Computed values

r2SCAN gives rhombohedral Ba2CePoO6 (R-3) an E_CB2 − E_CB1 of 0.24 eV, a mh* of 1.0 m0, a hole DOS effective mass of 2.2 m0, a 300 K effective density of valence-band states NV of 8.4e+19 per cm³ and a valence-band separation Ev1 − Ev2 of 1.50 eV.
r2SCAN gives orthorhombic HfNbMo (Amm2) an absorption cross section per unit volume of a small sphere in water from 400 to 700 nm of 10 μm²/μm³ and an absorption cross section per unit volume of a small sphere in water from 700 to 1350 nm of 3.3 μm²/μm³.
r²SCAN+rVV10 on a learned potential's paths gives Cu migration by the vacancy mechanism in Cu2ZnGeTe4 (I-4) (path: the easiest) a migration energy ΔEm of 0.99 eV.
Boltzmann equation in r²SCAN+rVV10 gives LaRhTeO6 (P-31c) a r2SCAN BTE coherent share of κ_lat at 300 K of 4.00 %, a κL anisotropy (max/min) at 300 K from the r²SCAN phonon BTE of 1.36, a lowest directional κL at 300 K (r2SCAN, phonon BTE) of 6.07 W/mK, a r2SCAN BTE mode-averaged phonon linewidth normalized by frequency at 300 K of 0.90 % and an average lattice thermal conductivity at 300 K (r2SCAN+rVV10) of 7.55 W/mK.
r2SCAN predicts that orthorhombic Y3Ni2Rh2Si4 (Immm) has a V/N of 17 A^3/atom.
HSE06 predicts that a (010)-oriented surface of orthorhombic In2Te3 (diindium tritelluride) (Imm2) (top layer half a plane of Te, then Te and In, from the bulk band edges) has a surface electron affinity χ of 4.6 eV.
HSE06 gives interstitial Ta in ScTaO4 (Pnc2) a (+/2+) defect level above the top of the valence band of 4.25 eV, a (+/2+) defect level below the bottom of the conduction band of 0.99 eV, a (0/+) defect level above the top of the valence band of 4.37 eV, a (0/+) defect level below the bottom of the conduction band of 0.87 eV, a (-/0) defect level above the top of the valence band of 4.77 eV and a (-/0) defect level below the bottom of the conduction band of 0.47 eV.
r2SCAN predicts that cubic Co3Al3Si4 (Im-3m) has an interband ε2 at 0.5 eV of 52, an interband ε2 at 0.75 eV of 59, an interband ε2 at 1 eV of 28, an interband ε2 at 1.25 eV of 20, an interband ε2 at 1.5 eV of 22 and an interband ε2 at 2 eV of 17.
r2SCAN predicts that Mg2PtAg (Pmmm) has a Vzz(Mg) of -0.14 ×10²¹ V/m², a Mg quadrupolar coupling magnitude of 0.669 MHz, a highest ν_NQR(Mg) of 0.201 MHz, a Vzz(Ag) of -1.32 ×10²¹ V/m² and a ηQ(Ag) of 0.64.
r2SCAN gives Li4GeTcO6 (C2) an E_above_hull of 21 meV/atom, a cohesive energy of 4.85 eV atom⁻¹ and a density of 4.59 g cm⁻³.
r²SCAN+U predicts that orthorhombic Li2FeBr4 (Cmmm) has a critical temperature for antiferromagnetic order of 11 K, a mean-field transition temperature TMF of 17 K, an asymptotic Curie temperature of 2.7 K, an energy span of the magnon dispersion of 4.0 meV, a maximum magnon velocity of 0.75 km s⁻¹ and a minimum spin-wave velocity of 0.47 km s⁻¹.
PBEsol+DMFT at 600 K with J = 0.31 eV, paramagnetic gives cubic Sr2Ru3O9 (I23) (j: 0.31, double counting: following, bands: pbesol, kelvin: 600) a paramagnetic DMFT band gap of 0.0 eV, a m*/m_band (DMFT) of 1.41, a γ_DMFT per f.u. of 28.2 mJ/(mol K²), a largest long-time local moment (z component, paramagnetic DMFT) of 0.39 μ_B and a largest instantaneous local magnetic moment along one axis from DMFT of 1.61 μ_B.
r2SCAN gives orthorhombic V2Mo (Fmmm) a mean atoms-in-molecules (AIM) basin volume for V of 12.5 Å³ and a mean atoms-in-molecules (AIM) basin volume for Mo of 17.1 Å³.
r²SCAN+rVV10 shifted to the HSE06 gap predicts that hexagonal RbKTe2 (P-62m) has a computed absorption onset energy minus bandgap of 2.05 eV, an E_onset (direct absorption, α = 10/μm) of 3.26 eV, a coefficient of direct absorption for 589 nm light of 0.28 per μm and a η_max of an ideal 0.5 μm thick solar cell (direct transitions only) of 4.3 %.
r²SCAN+rVV10 with HSE06 band edges gives the cubic BP(111)B/antifluorite Li2O(111) interface a valence-band edge of the film above that of the substrate of 3.52 eV and a conduction-band edge of the film above that of the substrate of -1.20 eV.
a dielectric-dependent hybrid + spin-orbit coupling gives the LaAlO3/Na0.5Ag0.5TaO3 interface, pseudomorphic on LaAlO3(001) (remark: this method failed a lab check: barrier for electrons) a conduction-band edge of the second layer above that of the first layer of -1.664 eV.